DFT results

Formula, Space group, System, Method, Remark, Result, measured
ordered Zr0.5Ti0.5O2, No. 109, -, r2SCAN, -, Zr-site Vzz 9.59 ×10²¹ V/m²; EFG asymmetry parameter η at the Zr site 0.26; magnitude of the Zr quadrupole coupling constant 40.8 MHz; highest NQR transition frequency for Zr 12.1 MHz; Ti-site Vzz 3.91 ×10²¹ V/m²; EFG asymmetry parameter η at the Ti site 0.59, -
La2Ag2O2TeSe, No. 99, for T = 300 K, r2SCAN, -, 50% thermal conductivity accumulation frequency 96 1/cm; 90% thermal conductivity accumulation frequency 359 1/cm, -
manganese cobalt arsenide MnCoAs, No. 189, -, r2SCAN, -, total magnetic moment per atom 1.44 Bohr magnetons per atom, -
MnFe5Al4 intermetallic, No. 25, -, r2SCAN, -, mean Bader effective charge QB of Mn 0.13 e; mean Bader effective charge QB of Fe -0.77 e; mean Bader effective charge QB of Al 0.93 e, -
beta-dimagnesium silicate, -, "Li_{Mg}, Wyckoff position 4a at (0, 0, 0), chemical potentials most favourable to the defect", r2SCAN with HSE06 band edges, further charges may be stable, formation energy E_f of the defect with charge +1 for a Fermi level at the top of the valence band 2.40 eV; formation energy E_f of the defect with charge 0 for a Fermi level at the top of the valence band 1.66 eV; formation energy E_f of the defect with charge -1 for a Fermi level at the top of the valence band 3.00 eV, -
Ge2Sb2Te5 (0001) on top of Zr2N2S (0001), -, -, r2SCAN+rVV10 with HSE06 band edges, -, VBO (Ge2Sb2Te5 relative to Zr2N2S) 1.05 eV; CBO (Ge2Sb2Te5 relative to Zr2N2S) -0.0459 eV, -
P63/mcm Sc5Si3(0001) on Fm-3m CaF2(111), -, -, r2SCAN+rVV10 with HSE06 band edges, this method failed a lab check: a barrier's change between two metals on one substrate, Schottky barrier height for electrons 2.58 eV; Schottky barrier height for holes 6.91 eV, -
Mo2AlCo5 intermetallic, No. 38, -, PBEsol, -, formation energy per atom -0.11 eV/atom, -
potassium palladium selenide K2Pd3Se4, No. 70, -, "derived from AMSET without the carriers' screening of phonons (r2SCAN's bands fitted to HSE06's, with spin-orbit coupling), and from the phonons' Boltzmann equation (r2SCAN+rVV10)", -, "figure of merit zT at 600 K and optimal hole doping, with κl scaled from its 300 K value 0.55", -
ZrNi4In intermetallic, No. 216, -, r2SCAN, -, total magnetic moment per atom 0.04 Bohr magnetons per atom, -
Ga4AlP3As2, R3m, +3% biaxial strain in the (10-10) plane, PBEsol, -, lowest zone-centre optic mode frequency (negative when imaginary) 45.96 1/cm, -
ordered NbS0.75Se1.25, No. 156, -1.2% [1-100] uniaxial strain, optB86b-vdW, -, calculated bandgap energy 0.00 eV, -
Ag5SbS6, No. 12, 121Sb Mössbauer parameters, r2SCAN, -, δ(Sb) relative to InSb 0.52 mm/s; Sb Mössbauer quadrupole coupling constant e²qQ -0.65 mm/s; Sb-site Vzz 1.48 ×10²¹ V/m²; EFG asymmetry parameter η at the Sb site 0.71, -
Sc2Al intermetallic, No. 194, -, LAK, -, total magnetic moment per atom 0.23 Bohr magnetons per atom, -
ordered Hf0.75Ti0.25O2, No. 121, n-type carriers, HSE06+SOC, -, Seebeck coefficient at 300 K and a carrier concentration of 1e+18 cm⁻³ -688 μV/K; Seebeck coefficient at 300 K and a carrier concentration of 1e+19 cm⁻³ -489 μV/K; Seebeck coefficient at 300 K and a carrier concentration of 1e+20 cm⁻³ -291 μV/K; Seebeck coefficient at 300 K and a carrier concentration of 1e+21 cm⁻³ -101 μV/K, -
Fe14ZnGe, Cmmm, -, r2SCAN+SOC, -, total spin magnetisation (μ₀M_spin) 2.23 T, -
SbP (antimony monophosphide), No. 62, "temperature: 600, bands: hse06, carriers: electrons, doping: 19", strained cells' stresses (r2SCAN+rVV10), -, longitudinal modulus M passed to AMSET 62 GPa, -
fcc copper, -, -1.5% [001] uniaxial strain, r2SCAN, -, mean density of states in a window of roughly ±0.2 eV centred on EF 0.282 states/eV per atom; Fermi-surface average of vF 11.51 10⁵ m/s; elastic strain energy 0.807 meV atom⁻¹; applied uniaxial stress (σ > 0 for tension) -1.213 GPa, -
cadmium silicon diphosphide chalcopyrite, -, -, r2SCANh, -, calculated max. energy gap near EF 2.092 eV; calculated energy separation between the highest filled and lowest empty states 2.092 eV, "band gap = 2.2 eV (chalcopyrite, 298 K)"
CaMg2TcN4, Pmn21, -, HSE06, -, calculated direct gap Eg^dir 1.35 eV, -
Rb(O2)2, No. 64, -, r2SCAN, -, volume-normalised absorption cross-section of a small spherical particle in water over 400–700 nm 0.09 μm²/μm³; volume-normalised absorption cross-section of a small spherical particle in water over 700–1350 nm 12 μm²/μm³, -
V2Ni intermetallic, No. 69, +1% biaxial strain parallel to (010), PBEsol, -, lowest zone-centre optic mode frequency (negative when imaginary) 142.8 1/cm, -
Ga2Al4P3Sb3, No. 115, -, LDA, -, reciprocal of the direction-averaged inverse hole effective mass 0.191 m0, -
Fr3WH7, Fmm2, -, r2SCAN, -, modulus of rigidity 8.9 GPa; modulus of elasticity 23.4 GPa; Poisson's ratio σ 0.31; crystallographic density Dx 6.47 g/cm3; B 20.4 GPa; elastic anisotropy (universal index) 0.07, -
Li2Bi(CO3)(PO4), No. 4, -, r2SCAN, -, P-site Vzz -0.55 ×10²¹ V/m²; EFG asymmetry parameter η at the P site 0.38, -
orthorhombic zinc silicon nitride, -, -, HSE06, -, calculated bandgap energy 4.92 eV, -
titanium tantalum carbide TiTaC, No. 109, -, a learned potential, -, MLIP-relaxed energy of the most stable alternative polymorph from a structure search relative to the MLIP-relaxed crystal -94 meV atom⁻¹, -
Ge2P2S6, No. 7, p-type conduction, r2SCAN+SOC, -, Seebeck coefficient at 600 K and a carrier concentration of 1e+18 cm⁻³ 702 μV/K; Seebeck coefficient at 600 K and a carrier concentration of 1e+19 cm⁻³ 504 μV/K; Seebeck coefficient at 600 K and a carrier concentration of 1e+20 cm⁻³ 310 μV/K; Seebeck coefficient at 600 K and a carrier concentration of 1e+21 cm⁻³ 132 μV/K, -
NaHF2, I4/mcm, electrons, HSE06+SOC, -, Seebeck coefficient at 300 K and a carrier concentration of 1e+18 cm⁻³ -419 μV/K; Seebeck coefficient at 300 K and a carrier concentration of 1e+19 cm⁻³ -227 μV/K; Seebeck coefficient at 300 K and a carrier concentration of 1e+20 cm⁻³ -76 μV/K, -
Mg2Zn intermetallic, No. 180, -, r2SCAN, -, ρλ along the worst axis 16.3 ×10⁻¹⁶ Ω m², -
CrTa2O5N, C2/m, -, HSE06, -, largest magnitude of the magnetisation integrated over one Cr-centred atomic sphere 2.48 μ_B, -
gallium rhodium fluoride GaRhF6, No. 148, -, r2SCAN, -, formation energy per atom -2.33 eV/atom, -